AsP7 in P1 | PBEsol+D3(BJ) (remark: doubtful: it includes the strain energy of another functional's geometry) | energy of mixing from P and As in the Cmce structure 14.24 meV/atom